{"compound": "BaSn2O3", "space_group": "Imma", "method": "r2SCAN shifted to the HSE06 gap", "refractive index in the long-wavelength limit": 2.32, "high-frequency dielectric constant ε∞": 5.37, "RI at 589 nm": 2.51, "long-wavelength birefringence": 0.303, "birefringence at 589 nm": 0.301, "absorption threshold for vertical transitions at α = 1 μm⁻¹ [eV]": 1.46}